## SrAg₂Ge₂ (space group No. 139)
r2SCAN results
rms atomic displacement of strontium per Cartesian direction at 298 K: 0.098 Å
rms atomic displacement of silver per Cartesian direction at 298 K: 0.115 Å
rms atomic displacement of germanium per Cartesian direction at 298 K: 0.099 Å

## KAcTeSe (space group No. 160)
r2SCAN+rVV10 results
zz component of the Te electric-field-gradient tensor in its principal axis system: 2.18 ×10²¹ V/m²
tellurium electric field gradient (EFG) asymmetry parameter: 0.00
zz component of the Se electric-field-gradient tensor in its principal axis system: -0.73 ×10²¹ V/m²
selenium electric field gradient (EFG) asymmetry parameter: 0.00

## Pd₆AgAu (space group No. 123)
r2SCAN results
modulus of rigidity: 49.7 GPa
Young's modulus of elasticity: 136 GPa
Poisson's coefficient ν: 0.36
theoretical density: 12.6 g/cm^3
bulk modulus (K): 166 GPa
elastic anisotropy index Aᵁ: 1.3

## spinel CdSc₂Se₄
r2SCAN+rVV10 results
modulus of rigidity: 20.9 GPa
Young's modulus of elasticity: 56.7 GPa
Poisson's coefficient ν: 0.36
theoretical density: 4.86 g/cm^3
bulk modulus (K): 66.8 GPa
elastic anisotropy index Aᵁ: 1.1

## RhPd6Zn5 (space group Cmmm)
r2SCAN results
unscreened plasma energy of the conduction electrons: 3.93 eV
smallest principal Drude plasma energy ħω_p: 3.27 eV
localized surface plasmon resonance quality factor −ε1/ε2 at 633 nm: 0.43
solar energy absorption of an opaque layer: 35 %
luminous transmittance of a 10 nm thick film: 24 %
width of the hyperbolic region: 0.00 eV

## LaCoSb2 (space group P4/nmm), (101) surface, 4.0 Å film
HSE06 results
net spin moment: 0.53 μB/atom

## W₂MoSe₆ (space group No. 187)
r2SCAN+rVV10 shifted to the HSE06 gap results
long-wavelength refractive index: 3.44
clamped-ion dielectric permittivity ε(∞): 11.8
index of refraction at 589 nm: 4.19
long-wavelength birefringence: 0.716
birefringence at a wavelength of 589 nm: 1.422
threshold energy for direct absorption of 1 per micrometer: 1.91 eV

## MgCdTe₂ (space group No. 160), Cd antisite on the Te site, site 3a at 0 0 0.88
r2SCAN+rVV10 with HSE06 band edges results
charge-state transition level (2+/+) referenced to the VBM: 0.99 eV
charge-state transition level (2+/+) under the CBM: 1.23 eV
charge-state transition level (+/0) referenced to the VBM: 1.02 eV
charge-state transition level (+/0) under the CBM: 1.19 eV
charge-state transition level (0/-) referenced to the VBM: 1.96 eV
charge-state transition level (0/-) under the CBM: 0.26 eV

## LaMo2SbO9 (space group C2/c)
r2SCAN results
E_hull: 0.0 meV atom⁻¹
E_coh: 5.72 eV atom⁻¹
theoretical density: 4.45 g/cm^3
DFT+SOC formation energy: -2.389 eV atom⁻¹

## TaNb₄Ga₃ (101) surface (space group No. 140), 6.8 Å film
r2SCAN results
electron work function: 3.88 eV

## Fm-3m CaF2(110) on P21/m HfSe3(001)
r2SCAN+rVV10 results
interfacial work of separation: 0.330 J m⁻²
shortest interatomic distance across the interface: 3.16 Å
interface dipole potential step ΔV: 0.0555 eV

## Sc₄C₂BiSb (space group No. 187)
r2SCAN results
plasma frequency: 4.33 eV
root-mean-square Fermi velocity: 7.06 ×10⁵ m/s
bulk resistivity × electron mean free path: 22.4 ×10⁻¹⁶ Ω m²
minimum plasma energy ħω_p: 0.80 eV
maximum plasma frequency: 5.27 eV
figure of merit ρλ along the optimal transport axis: 15.4 ×10⁻¹⁶ Ω m²